{"compound": "tetragonal magnesium zinc selenide (Mg₃ZnSe₄)", "space_group": "P4/mmm", "method": "DFT (PBEsol)", "remark": "doubtful: the gap is so narrow that the bands may be inverted", "electron effective mass [m_e]": 0.24}
{"compound": "hexagonal CuAlO₂ (101̄0) on top of Si₃Ge (110) [diamond structure (100)], lattice match 2", "method": "r²SCAN+rVV10", "work of separation [J/m²]": 0.690, "shortest distance across [Å]": 1.69, "interface dipole [eV]": 0.127}
{"compound": "Fm-3m Cu(111) on I4/mmm Ba2PbO4(001)", "method": "r²SCAN+rVV10", "remark": "this method failed a lab check: work of separation", "work of separation [J/m²]": 1.09}
{"compound": "tetragonal copper manganese sulfide (Cu₃MnS₄)", "space_group": "I4̄2m", "system": "(112) slab, 4 S termination above Cu₃Mn", "method": "r2SCAN meta-GGA", "work function [eV]": 6.2}
{"compound": "monoclinic Pb₄Cd₂Se₃Te₃", "space_group": "Cm", "method": "HSE06 hybrid DFT", "calculated widest gap near the Fermi level [eV]": 0.874, "calculated gap between filled and empty levels [eV]": 0.874}
{"compound": "tetragonal intermetallic Rh₈Ir", "space_group": "I4/mmm", "system": "at 4 GPa", "method": "PBEsol+DMFT", "largest lasting moment of a d shell in the paramagnet [μB]": 0.111, "largest instantaneous moment of a d shell [μB]": 1.316, "mass enhancement of the quasiparticles": 1.182}
{"compound": "monoclinic Li₂PbSiSe₂S₂", "space_group": "C2", "method": "r2SCAN meta-GGA", "electron mass (at 11° from the normal to the ab plane) [m_e]": 0.31, "electron mass (along b) [m_e]": 0.53, "electron mass (at 11° from a) [m_e]": 1.0}
{"compound": "tetragonal intermetallic MgIr₂Ga", "space_group": "P4/mmm", "system": "-1.5% biaxial strain in the (100) plane", "method": "HSE06 hybrid DFT", "density of states within about 0.2 eV of the Fermi level [states/eV per atom]": 0.203, "mean Fermi velocity [10⁵ m/s]": 11.37, "energy relative to the unstrained cell [meV/atom]": 8.631, "mean in-plane stress, positive in tension [GPa]": -6.769}
{"compound": "rhombohedral yttrium indium titanium sulfide (Y₃In₃TiS₈)", "space_group": "R3̄m", "method": "HSE06 + SOC", "undoped conductivity over relaxation time (a, 300 K) [×10¹⁸ per Ω m s]": 0.0026, "undoped conductivity over relaxation time (a, 600 K) [×10¹⁸ per Ω m s]": 0.13, "undoped conductivity over relaxation time (a, 900 K) [×10¹⁸ per Ω m s]": 0.61, "undoped conductivity over relaxation time (c, 300 K) [×10¹⁸ per Ω m s]": 0.0052, "undoped conductivity over relaxation time (c, 600 K) [×10¹⁸ per Ω m s]": 0.27, "undoped conductivity over relaxation time (c, 900 K) [×10¹⁸ per Ω m s]": 1.3}
{"compound": "tetragonal intermetallic TaPd₂", "space_group": "I4/mmm", "system": "(001) slab, 4.2 Å film", "method": "DFT-LDA", "work function [eV]": 5.4}
{"compound": "orthorhombic magnesium iron indium oxide (MgFeIn₄O₈)", "space_group": "P222₁", "method": "r²SCAN+U", "bulk modulus [GPa]": 158}
{"compound": "tetragonal intermetallic HfCu", "space_group": "P4/nmm", "system": "on the lattice of HfPd", "method": "DFT-LDA", "density of states within about 0.2 eV of the Fermi level [states/eV per atom]": 0.577, "mean Fermi velocity [10⁵ m/s]": 4.400}
{"compound": "Nb2PdSn", "space_group": "P21/m", "method": "r2SCAN meta-GGA", "shear modulus [GPa]": 48.2, "Young's modulus [GPa]": 130, "Poisson ratio": 0.35, "density [g/cm³]": 9.36, "hydrostatic bulk modulus [GPa]": 140, "universal anisotropy index": 0.49}
{"compound": "hexagonal intermetallic LuAgPb", "space_group": "P6̄2m", "method": "r2SCAN meta-GGA", "interband ε2 (3 eV)": 19, "interband ε2 (5 eV)": 6.7}
{"compound": "orthorhombic uranyl bromide", "space_group": "Pnma", "method": "r2SCAN meta-GGA", "electron mass (along b) [m_e]": 11}
{"compound": "monoclinic GaNF", "space_group": "C2/m", "method": "r²SCAN+rVV10", "electron effective mass [m_e]": 0.82}
{"compound": "tetragonal intermetallic NiCuZn₆", "space_group": "I4/mmm", "method": "r2SCAN meta-GGA", "shear modulus [GPa]": 36.1, "Young's modulus [GPa]": 98.4, "Poisson ratio": 0.36, "density [g/cm³]": 8.23, "hydrostatic bulk modulus [GPa]": 118, "universal anisotropy index": 12}
{"compound": "tetragonal ZrAsSe", "space_group": "P4/nmm", "method": "r2SCAN meta-GGA", "plasma frequency [eV]": 4.83, "rms Fermi velocity [×10⁵ m/s]": 7.22, "resistivity times mean free path [×10⁻¹⁶ Ω m²]": 17.3, "lowest plasma frequency [eV]": 1.28, "highest plasma frequency [eV]": 5.84, "resistivity times mean free path along best axis [×10⁻¹⁶ Ω m²]": 12.2}
{"compound": "rhombohedral lanthanum yttrium titanium oxide (La₃YTi₄O₁₄)", "space_group": "R3̄m", "method": "r2SCAN meta-GGA", "electrons per atom (filled shells, Ti 3d)": 1.9, "band centre from the valence band top (filled shells, Ti 3d) [eV]": -2.82, "electrons per atom (filled shells, O 2p)": 4.8, "band centre from the valence band top (filled shells, O 2p) [eV]": -1.99}
{"compound": "monoclinic niobium chromium sulfide (NbCr₂S₆)", "space_group": "C2/m", "method": "rev-vdW-DF2", "magnetic moment [μB/atom]": 0.5}
{"compound": "monoclinic silicon", "space_group": "P2₁/m", "method": "r2SCAN meta-GGA", "elastic constant (C11) [GPa]": 177, "elastic constant (C12) [GPa]": 50.0, "elastic constant (C13) [GPa]": 43.4, "elastic constant (C22) [GPa]": 187, "elastic constant (C23) [GPa]": 38.5, "elastic constant (C33) [GPa]": 200}
{"compound": "orthorhombic Ca₂CoRh₂Ir₂B₄", "space_group": "Fmmm", "method": "r2SCAN meta-GGA", "mean interband ε2 from 800 to 2500 nm": 19}
{"compound": "monoclinic gallium niobate", "space_group": "C2/m", "system": "Fe on the Nb site", "method": "r²SCAN with HSE06 band edges", "zero phonon line (hole capture at charge -2) [eV]": 2.64, "relaxation energy (hole capture at charge -2) [eV]": 0.86, "mean phonon energy (hole capture at charge -2) [meV]": 71, "lower bound on the Huang Rhys factor (hole capture at charge -2)": 12.2, "classical barrier to nonradiative capture (hole capture at charge -2) [eV]": 0.91, "emission peak if radiative (hole capture at charge -2) [eV]": 1.78}
{"compound": "ScPt3Ga3", "space_group": "R-3", "system": "neutral Pt interstitial, 28-atom cell", "method": "HSE06 hybrid DFT", "density of states within about 0.4 eV of the Fermi level [states/eV per atom]": 0.277}
{"compound": "tetragonal intermetallic LaAuAl₅", "space_group": "P4/mmm", "method": "r2SCAN meta-GGA", "remark": "metallic, and in good metals electrons carry most of the heat", "electronic thermal conductivity by Wiedemann Franz at 300 K [W/(m K)]": 32, "bulk over shear modulus": 1.56, "longitudinal sound speed [km/s]": 5.16, "transverse sound speed [km/s]": 3.03, "mean sound speed [km/s]": 3.36, "Debye temperature [K]": 368, "minimum lattice thermal conductivity [W/(m K)]": 0.84}
{"compound": "tetragonal intermetallic PtAuAl₂", "space_group": "P4mm", "method": "r2SCAN meta-GGA", "shear modulus [GPa]": 58.7, "Young's modulus [GPa]": 156, "Poisson ratio": 0.32, "density [g/cm³]": 11.8, "hydrostatic bulk modulus [GPa]": 146, "universal anisotropy index": 2.5}
{"compound": "monoclinic Y₂OS₂", "space_group": "P2₁/c", "system": "neutral O vacancy, O-rich", "method": "r2SCAN meta-GGA", "unrelaxed formation energy [eV]": 6.93, "change of net moment [μB]": 0.0}
{"compound": "FeSi-type RuGe", "method": "PET-OMat (a learned potential that was trained on PBE), at its own relaxed structure and not DFT's", "formation energy [eV/atom]": -0.2}
{"compound": "monoclinic zinc tungstate", "space_group": "P2₁/c", "system": "(001) slab, 10.3 Å film", "method": "DFT-LDA", "surface ionization energy [eV]": 7.6}
{"compound": "rhombohedral CdAl₃(BO₃)₄", "space_group": "R32", "method": "r2SCAN meta-GGA", "electrons per atom (filled shells, O 2p)": 5.0, "band centre from the Fermi level (filled shells, O 2p) [eV]": -3.02}
{"compound": "triclinic Hg₃GeO₄", "space_group": "P1", "method": "r²SCAN+rVV10", "formation energy [eV/atom]": -0.9}
{"compound": "monoclinic intermetallic Co₂Ag₃Cu₂", "space_group": "C2/m", "method": "EAM (force field)", "remark": "without LO-TO splitting", "highest zone-center phonon [cm-1]": 215}